Simulation summary

trigonal Sr3S2Se in No. 164 | DFT (PBEsol) | static dielectric constant 11.5